r²SCAN predicts that orthorhombic gadolinium uranium selenide (Gd2USe5) (Pnma, No. 62) has a volume of 25.1 Å³ per atom.